| Formula | Space group | measured | Method | Result |
|---|---|---|---|---|
| AuSn2Bi | Cmcm | - | r2SCAN+rVV10 | shear modulus 10.6 GPa; Young's modulus 30.0 GPa; Poisson ratio 0.41; density 9.70 g/cm³; hydrostatic bulk modulus 55.8 GPa; universal anisotropy index 14 |
| orthorhombic NiScZr2 | Cmcm, #63 | - | r²SCAN | shear modulus 37.1 GPa; Young's modulus 97.8 GPa; Poisson ratio 0.32; density 5.97 g/cm³; hydrostatic bulk modulus 88.4 GPa; universal anisotropy index 0.19 |
| orthorhombic CaIrZn4 | Pmma, #51 | - | r²SCAN | shear modulus 30.6 GPa; Young's modulus 79.8 GPa; Poisson ratio 0.31; density 7.54 g/cm³; hydrostatic bulk modulus 68.6 GPa; universal anisotropy index 0.38 |
| orthorhombic Ba4Pd3Si | Pmm2, #25 | - | r²SCAN | shear modulus 9.6 GPa; Young's modulus 25.9 GPa; Poisson ratio 0.35; density 5.87 g/cm³; hydrostatic bulk modulus 26.5 GPa; universal anisotropy index 1.1 |
| monoclinic AgSn5Te6 | C2/m, #12 | - | r2SCAN+rVV10 | shear modulus 20.6 GPa; Young's modulus 54.2 GPa; Poisson ratio 0.32; density 6.74 g/cm³; hydrostatic bulk modulus 49.4 GPa; universal anisotropy index 1.6 |
| brannerite CeO6Ti2 | - | - | r²SCAN | shear modulus 64 GPa; Young's modulus 169 GPa |
| tetragonal KNaO5PrTa | P4/nmm, #129 | - | r²SCAN | shear modulus 40.0 GPa; Young's modulus 103 GPa; Poisson ratio 0.29; density 5.60 g/cm³; hydrostatic bulk modulus 80.3 GPa; universal anisotropy index 0.68 |
| monoclinic Ca2GaIr2 | C2/c, #15 | - | r²SCAN | shear modulus 35.5 GPa; Young's modulus 94.3 GPa; Poisson ratio 0.33; density 8.53 g/cm³; hydrostatic bulk modulus 89.6 GPa; universal anisotropy index 0.50 |
| orthorhombic Ca2Pd3 | Immm, #71 | - | r²SCAN | shear modulus 27.5 GPa; Young's modulus 74.0 GPa; Poisson ratio 0.34; density 6.33 g/cm³; hydrostatic bulk modulus 77.0 GPa; universal anisotropy index 1.3 |
| monoclinic Dy2Rh3Si5 | C2/c, #15 | - | r²SCAN | shear modulus 74.3 GPa; Young's modulus 193 GPa; Poisson ratio 0.30; density 7.94 g/cm³; hydrostatic bulk modulus 159 GPa; universal anisotropy index 0.25 |
| LuNiGe2 | Immm | - | r²SCAN | shear modulus 61.4 GPa; Young's modulus 157 GPa; Poisson ratio 0.28; density 9.35 g/cm³; hydrostatic bulk modulus 117 GPa; universal anisotropy index 0.34 |
| orthorhombic Ir2SnY2 | Immm, #71 | - | r²SCAN | shear modulus 44.5 GPa; Young's modulus 120 GPa; Poisson ratio 0.34; density 10.5 g/cm³; hydrostatic bulk modulus 126 GPa; universal anisotropy index 0.88 |
| tetragonal AuGa2NiSr | P4/nmm, #129 | - | r²SCAN | shear modulus 23.6 GPa; Young's modulus 64.4 GPa; Poisson ratio 0.37; density 8.19 g/cm³; hydrostatic bulk modulus 79.6 GPa |
| tetragonal As2MnRhSr | I-4m2, #119 | - | r²SCAN | shear modulus 30.0 GPa; Young's modulus 78.7 GPa; Poisson ratio 0.31; density 6.50 g/cm³; hydrostatic bulk modulus 67.8 GPa; universal anisotropy index 0.57 |
| MgNbRh2 | I4/mmm | - | r²SCAN | shear modulus 73.5 GPa; Young's modulus 196 GPa; Poisson ratio 0.33; density 8.77 g/cm³; hydrostatic bulk modulus 192 GPa; universal anisotropy index 0.61 |
| CoGe | Pnma | CoGe (Ni3Sn4 type, C2/m): density 8.24 g/cm³ (pycnometric) | r²SCAN | shear modulus 99.4 GPa; Young's modulus 244 GPa; Poisson ratio 0.23; density 8.37 g/cm³; hydrostatic bulk modulus 147 GPa; universal anisotropy index 0.59 |
| tetragonal CaPt4Zn8 | I4/mmm, #139 | - | r²SCAN | shear modulus 47.0 GPa; Young's modulus 125 GPa; Poisson ratio 0.33; density 10.8 g/cm³; hydrostatic bulk modulus 125 GPa; universal anisotropy index 1.5 |
| MgTiPtGa | F-43m | - | r²SCAN | shear modulus 32.5 GPa; Young's modulus 90.0 GPa; Poisson ratio 0.39; density 8.79 g/cm³; hydrostatic bulk modulus 132 GPa; universal anisotropy index 8.5 |
| cubic NiSiV6 | Pm-3, #200 | - | r²SCAN | shear modulus 101 GPa; Young's modulus 260 GPa; Poisson ratio 0.29; density 6.44 g/cm³; hydrostatic bulk modulus 207 GPa; universal anisotropy index 0.09 |
| cubic Ni6Sc3Zn2 | Im-3m, #229 | - | r2SCAN+rVV10 | shear modulus 66 GPa; Young's modulus 168 GPa |
| Zr2Ga3 | Fdd2 | - | r²SCAN | shear modulus 75 GPa; Young's modulus 187 GPa |
| triclinic F8InZn2 | P-1, #2 | - | r2SCAN+rVV10 | shear modulus 18.2 GPa; Young's modulus 47.8 GPa; Poisson ratio 0.31; density 4.76 g/cm³; hydrostatic bulk modulus 36.3 GPa; universal anisotropy index 5.0 |
| orthorhombic ClHMnO | Pnma, #62 | - | r2SCAN+U+rVV10 | shear modulus 16.3 GPa; Young's modulus 43.1 GPa; Poisson ratio 0.32; density 3.17 g/cm³; hydrostatic bulk modulus 37.8 GPa; universal anisotropy index 1.3 |
| chalcopyrite As2CdSi | I-42d, #122 | - | r2SCAN+rVV10 | shear modulus 34 GPa; Young's modulus 89 GPa |